Simulation summary

## orthorhombic LiHg2AlTe4 (space group Pmn2_1)
r2SCAN+rVV10 results
total magnetic moment: 0.00 μB/formula unit

## WN (space group P63/mmc)
r2SCAN results
total magnetic moment: 0.00 μB/formula unit

## BaPbTi2O6 (space group Amm2)
r2SCAN results
total magnetic moment: 0.00 μB/formula unit

## orthorhombic Li3LaAs2 (space group Pmn2_1)
r2SCAN results
total magnetic moment: 0.00 μB/formula unit